Simulation summary

Y3Ru3Ge2Si (space group P-62m) by DFT (r2SCAN) -> worst-axis resistivity scaling figure of merit ρ0 × λ 206 ×10⁻¹⁶ Ω m²
Sn4InSr2 (space group P2_1/m) by DFT (r2SCAN) -> worst-axis resistivity scaling figure of merit ρ0 × λ 60.5 ×10⁻¹⁶ Ω m²
InRhLu (space group Pnma) by DFT (r2SCAN) -> worst-axis resistivity scaling figure of merit ρ0 × λ 42.3 ×10⁻¹⁶ Ω m²
Sr2Ag3AuGa4 (space group P-4m2) by DFT (r2SCAN) -> worst-axis resistivity scaling figure of merit ρ0 × λ 36.6 ×10⁻¹⁶ Ω m²
BaN2 (space group I4/mmm) by DFT (r2SCAN) -> worst-axis resistivity scaling figure of merit ρ0 × λ 428 ×10⁻¹⁶ Ω m²
Rh2NiS4 (space group Imma) by DFT (r2SCAN) -> worst-axis resistivity scaling figure of merit ρ0 × λ 23.7 ×10⁻¹⁶ Ω m²
Rh5Ni4 (space group I4/mmm) by DFT (r2SCAN) -> worst-axis resistivity scaling figure of merit ρ0 × λ 8.39 ×10⁻¹⁶ Ω m², spin polarization of the current 18 %
Al6AuLa2Si4 (space group R-3m) by DFT (r2SCAN) -> worst-axis resistivity scaling figure of merit ρ0 × λ 115 ×10⁻¹⁶ Ω m²